Formula  Symmetry  System  Functional  Remark  Net magnetic moment [μB/atom]
LaMnGa$_6$  P4/mmm  -  r2SCAN meta-GGA  -  0.38
α-Li$_2$MnSnS$_4$  -  -  r2SCAN meta-GGA  -  0.00
Y$_{13}$Ru$_2$  P$\bar{1}$  -  r2SCAN meta-GGA  -  0.00
mu-Nb$_6$Co$_7$  -  under uniaxial strain of +2% in the [0001] direction, other dimensions fixed  DFT (PBEsol)  doubtful  0.00
WSb2F  C2/m  -  r2SCAN+rVV10  -  0.00
Mn$_2$Fe$_7$  P$\bar{3}$m1  -  r2SCAN meta-GGA  -  2.91
La$_5$Ga$_3$  I4/mcm  -  r2SCAN meta-GGA  -  0.20
Ni$_4$Ga$_2$Ge$_5$  R3m  -  r2SCAN meta-GGA  -  0.00
MgRhF$_6$  R$\bar{3}$  -  r2SCAN meta-GGA  -  0.12
Pd$_6$NiBi  P4/mmm  uniaxial [001] strain of -1%  r2SCAN meta-GGA  -  0.24
Mn$_2$FeCo  P4/nmm  -  r2SCAN meta-GGA  -  0.00
CuW$_3$Mo$_3$O$_{18}$  P3  -  r2SCAN meta-GGA  -  0.00